Simulation summary

Q: What does PET-OMAD-S (machine-learned potential) give for Ga<sub>2</sub>AlBN<sub>4</sub> in P-42m?
A: The unit-cell volume (Z = 1) is 76.68 Å³.

Q: What does MACE-MPA-0 (machine-learned potential) give for BN in P-6m2?
A: The unit cell volume (2 atoms) is 11.52 Å³ and the volume per atom is 5.758 Å³.